- rock-salt BaSe, K_Ba center: r²SCAN+rVV10 with HSE06 band edges (remark: further charges may be stable) luminescence band width at 300 K for capture of an electron by the defect with charge 0 0.31 eV
- Ga₂Te₃ in #9, V_Ga center, Wyckoff site 4a, x = 0, y = 0.09, z = 0: r²SCAN+rVV10 with HSE06 band edges full width at half maximum of the emission band at 300 K for hole capture at charge -3 0.20 eV
- Bi₄AgF₁₃ in #82, Zr_Bi center: r²SCAN with HSE06 band edges full width at half maximum of the emission band at 300 K for hole capture at charge 0 0.81 eV
- hexagonal GaInO₃, Mg_In center: DFT-HSE06 luminescence band width at 300 K for capture of an electron by the defect with charge 0 0.65 eV
- Ba3Hf2O7 in I4/mmm, Ba vacancy, site 4e at 0 0 0.19: r²SCAN with HSE06 band edges luminescence band width at 300 K for capture of an electron by the defect with charge -1 0.67 eV
- baddeleyite-type HfO₂, Mgᵢ center: r²SCAN with HSE06 band edges (remark: further charges may be stable) full width at half maximum of the emission band at 300 K for hole capture at charge +1 0.62 eV
- DyKS₂ in #166, V_Dy center: r²SCAN+rVV10 with HSE06 band edges (remark: further charges may be stable) luminescence band width at 300 K for capture of an electron by the defect with charge -2 0.42 eV
- ordered Mg₀.₅Hg₀.₅Se in #115, Cr_Mg center: r²SCAN+rVV10 with HSE06 band edges (remark: further charges may be stable) full width at half maximum of the emission band at 300 K for hole capture at charge 0 0.32 eV
- MgAgAs-type PtTiGe, Hᵢ center: r²SCAN with HSE06 band edges luminescence band width at 300 K for capture of an electron by the defect with charge 0 0.20 eV
- VMg₂N₃ in #36, Vac_N center, Wyckoff 8b, (x, y, z) = (0.15, 0.18, 0.58): r²SCAN with HSE06 band edges (remark: further charges may be stable) luminescence band width at 300 K for capture of an electron by the defect with charge +2 0.43 eV
- CaGa2Se4 in Fddd, Ga on Ca's site, site 8a at 0.12 0.12 0.12: r²SCAN with HSE06 band edges luminescence band width at 300 K for capture of an electron by the defect with charge 0 0.43 eV
- Ga₂ZnSiAs₄ in #121, P_Si center: r²SCAN with HSE06 band edges full width at half maximum of the emission band at 300 K for hole capture at charge 0 0.23 eV
- PtO2N2 in R-3m, N vacancy: r²SCAN+rVV10 with HSE06 band edges full width at half maximum of the emission band at 300 K for hole capture at charge -1 0.34 eV
- VScO₄ in #63, N_O center, 8g site at (0.24, 0.98, 0.25): r²SCAN with HSE06 band edges luminescence band width at 300 K for capture of an electron by the defect with charge 0 0.64 eV
- C in Fd-3m, Au on C's site: DFT-HSE06 full width at half maximum of the emission band at 300 K for hole capture at charge -1 0.29 eV
- La3YO6 in Ia-3, O vacancy: DD-RSH-CAM (remark: further charges may be stable) full width at half maximum of the emission band at 300 K for hole capture at charge +1 0.57 eV
- ZrRhNaO₄ in #74, Na_Rh center: r²SCAN with HSE06 band edges (remark: further charges may be stable) luminescence band width at 300 K for capture of an electron by the defect with charge -1 0.59 eV
- zinc-blende CdTe, W_Cd center: r²SCAN+rVV10 with HSE06 band edges luminescence band width at 300 K for capture of an electron by the defect with charge +2 0.25 eV
- Y3ONS2 in C2/m, Mg on Y's site, site 4i at 0.2 0 0.67: r²SCAN with HSE06 band edges (remark: further charges may be stable) luminescence band width at 300 K for capture of an electron by the defect with charge 0 0.46 eV
- UCaBa₂O₆ in #12, Nb_U center: r²SCAN with HSE06 band edges luminescence band width at 300 K for capture of an electron by the defect with charge 0 0.61 eV
- chalcopyrite ZnGeP2 in I-42d, Ge on Zn's site: r²SCAN with HSE06 band edges full width at half maximum of the emission band at 300 K for hole capture at charge +1 0.30 eV
- Ga₄CdP₄S in #160, V_Cd center: r²SCAN with HSE06 band edges (remark: further charges may be stable) luminescence band width at 300 K for capture of an electron by the defect with charge -1 0.35 eV
- ZnSc2O4 in Fd-3m, Li on Zn's site: r²SCAN with HSE06 band edges luminescence band width at 300 K for capture of an electron by the defect with charge 0 0.64 eV
- ScCa₂SbO₆ in #14, Si_Sb center: r²SCAN with HSE06 band edges (remark: further charges may be stable) luminescence band width at 300 K for capture of an electron by the defect with charge 0 0.74 eV
- Ti₂RbBr₉ in #13, Ga_Ti center: r²SCAN+rVV10 with HSE06 band edges luminescence band width at 300 K for capture of an electron by the defect with charge 0 0.51 eV
- VO(PO4) in P4/n, Co on V's site: r²SCAN+rVV10 with HSE06 band edges full width at half maximum of the emission band at 300 K for hole capture at charge -2 0.59 eV
- Sc₂GeSe₄ in #227, Ge_Se center: r²SCAN+rVV10 with HSE06 band edges full width at half maximum of the emission band at 300 K for hole capture at charge -2 0.20 eV
- Lu₂Ge₂O₇ in #2, Sb_Ge center, 2i site at (0.23, 0.94, 0.35): r²SCAN with HSE06 band edges full width at half maximum of the emission band at 300 K for hole capture at charge -1 0.77 eV
- NaHf2(AsO4)3 in R-3c, interstitial H: r²SCAN with HSE06 band edges full width at half maximum of the emission band at 300 K for hole capture at charge -1 0.79 eV
- CaGeB₂O₆ in #148, V_O center: r²SCAN with HSE06 band edges full width at half maximum of the emission band at 300 K for hole capture at charge 0 0.97 eV
- Li5TlO4 in P42/nmc, Li vacancy, site 4d at 0.25 0.25 0.15: r²SCAN with HSE06 band edges (remark: further charges may be stable) luminescence band width at 300 K for capture of an electron by the defect with charge 0 0.68 eV
- AgK₂Sb₃O₉ in #201, Sb_Ag center: r²SCAN with HSE06 band edges (remark: further charges may be stable) full width at half maximum of the emission band at 300 K for hole capture at charge +1 0.56 eV